DFT results

CoNi3Si8(110) surface (space group Pm-3m, no. 221), nonmagnetic calculation
functional: r2SCAN
surface energy: 1.5 J/m2

Bi2O9Si3 (space group P63/m, no. 176), biaxial ε_∥ = -0.75%, (10-10) plane
functional: r2SCAN
mean electron effective mass: 0.88 m_e

thorium mononitride (100) contact on tin monoxide (001)
functional: r2SCAN+rVV10 with HSE06 band edges
remark: this method failed a lab check: a barrier's change between two metals on one substrate
electron barrier: -0.335 eV
hole barrier: 0.578 eV

B3Ba3InO9 (space group R-3, no. 148)
functional: r2SCAN
nearest neighbours (B–O): 1.37 Å
nearest neighbours (In–O): 2.16 Å
nearest neighbours (Ba–O): 2.68 Å